Computed values

| Crystal | Symmetry | Functional | Magnetic moment per formula unit [μB] |
|---|---|---|---|
| Ce5 Nb2 O12 | C2/m | r²SCAN+U | 0.00 |
| Ni3 Zn1 | Pmmn | DFT (r2SCAN) | 1.5 |